DFT results

Formula; Symmetry; Theory; Result
Mg2RhAl3; P63/mmc; PET-OMat-S (machine-learned potential); unit cell volume (12 atoms) 203.4 Å³
tetragonal rutile tin dioxide; -; LDA; "unit cell volume 71.57 Å³; number of formula units Z 2"
ordered GeSe₀.₂₅Te₀.₅S₀.₂₅; Cm; PBEsol; "unit cell volume 765.6 Å³; number of atoms in the cell 32; volume per atom 23.92 Å³"
WTaS₃Se; Pm; rVV10; "unit cell volume (Z = 1) 119.6 Å³; volume per atom 19.94 Å³"